Computed values

With r2SCAN+U, we obtain for Na2Ta4O11 (R-3c) a magnetic moment of 0.00 μB/formula unit. With r²SCAN, we obtain for Mn₃AlC (Pm3̄m, no. 221) (remark: other calculations of this phase find no net moment) a magnetic moment of 9.30 μB/formula unit. Calculations on PSe (P2₁/c, no. 14) with r2SCAN+rVV10 yield a magnetic moment of 0.00 μB/formula unit. Calculations on scheelite-type ErCrO₄ with GGA-PBEsol (remark: other calculations of this phase find no net moment) yield a magnetic moment of 3.36 μB/formula unit. With r²SCAN, we obtain for yttrium diselenide (YSe₂) (Immm, no. 71) a magnetic moment of 0.00 μB/formula unit. Calculations on Ti₄Mn₃Ru (Pmmm, no. 47) with MVS (remark: doubtful) yield a magnetic moment of 2.84 μB/formula unit. Calculations on Ge(SeO3)2 (P-3) with r2SCAN+rVV10 yield a magnetic moment of 0.00 μB/formula unit. Calculations on strontium nitride iodide (Sr₂NI) (R3̄m, no. 166) with HSE06+D3 yield a magnetic moment of 0.00 μB/formula unit. Calculations on CrCo₂Ir₂ZnGa₂ (P4mm, no. 99) with rVV10 (remark: another spin order may be lower) yield a magnetic moment of 2.76 μB/formula unit. With r2SCAN+rVV10, we obtain for BaAu₅ (P6/mmm, no. 191) a magnetic moment of 0.00 μB/formula unit. Calculations on GdB₂C (I4₁/amd, no. 141) with r²SCAN yield a magnetic moment of 0.00 μB/formula unit. With DFT-LDA, we obtain for Ca₃FeRuS₈ (R3m, no. 160) (remark: another spin order may be lower) a magnetic moment of 3.60 μB/formula unit. Calculations on Ti₂Sn (P6₃/mmc, no. 194) with GGA-PBEsol yield a magnetic moment of 0.00 μB/formula unit. Calculations on Mg₄SnB₂ (I4/mmm, no. 139) with r²SCAN yield a magnetic moment of 0.00 μB/formula unit. With r2SCAN+U, we obtain for V₂Mo₂O₁₁ (R3̄m, no. 166) a magnetic moment of 0.00 μB/formula unit. Calculations on yttrium orthovanadate (YVO₄) (I4₁/amd, no. 141) with r²SCAN yield a magnetic moment of 0.00 μB/formula unit. With r²SCAN, we obtain for MgBe₂N₂ (P3̄m1, no. 164) a magnetic moment of 0.00 μB/formula unit. Calculations on UIr₂ (Fd3̄m, no. 227) with GGA-PBEsol yield a magnetic moment of 1.05 μB/formula unit. Calculations on Zr₃Nb₂Sn₃B (P6₃/mcm, no. 193) with r²SCAN yield a magnetic moment of 0.00 μB/formula unit. Calculations on Co₂PtNi₃ (Amm2, no. 38) with DFT-LDA (remark: another spin order may be lower) yield a magnetic moment of 5.74 μB/formula unit. With r²SCAN, we obtain for ZrCuGeAs (P4/nmm) a magnetic moment of 0.00 μB/formula unit. Calculations on CaRh₃Sn₂ (P6/mmm, no. 191) with r²SCAN yield a magnetic moment of 0.00 μB/formula unit. With GGA-PBEsol, we obtain for PrMn₂SiGe (Cmcm, no. 63) (remark: doubtful; another spin order may be lower) a magnetic moment of 5.19 μB/formula unit. With r²SCAN, we obtain for PuNi3-type GdFe3 (R-3m) a magnetic moment of 0.62 μB/formula unit. Calculations on thorium sesquisulfide (Th₂S₃) (Pnma, no. 62) with r²SCAN (remark: the magnetic order is undecided) yield a magnetic moment of 0.32 μB/formula unit. With GGA-PBEsol, we obtain for Zr2VN3 (Immm) (remark: other calculations of this phase find no net moment) a magnetic moment of 1.15 μB/formula unit. Calculations on Fe₅N (C2/c, no. 15) with r²SCAN yield a magnetic moment of 13.94 μB/formula unit. With r2SCANh, we obtain for NaRuF₆ (R3̄, no. 148) (remark: other calculations of this phase find no net moment) a magnetic moment of 3.00 μB/formula unit. Calculations on K2CeCu2S4 (C2/m) with r²SCAN yield a magnetic moment of 0.00 μB/formula unit. Calculations on rhombohedral nickel subsulfide with MS2 (remark: in its own antiferromagnetic order) yield a magnetic moment of 0.00 μB/formula unit. Calculations on Sc₃Co₂Cu (P4/mmm, no. 123) with r²SCAN yield a magnetic moment of 1.11 μB/formula unit. With r²SCAN, we obtain for LiGe₂P₃ (Cmc2₁, no. 36) a magnetic moment of 0.00 μB/formula unit.